Computed values

Cs3MgH5 in I4/mcm, (110) surface, ending in half a plane of Cs2H2 over Cs, from the bulk band edges; r2SCAN meta-GGA; E_vac − E_VBM: 3.29 eV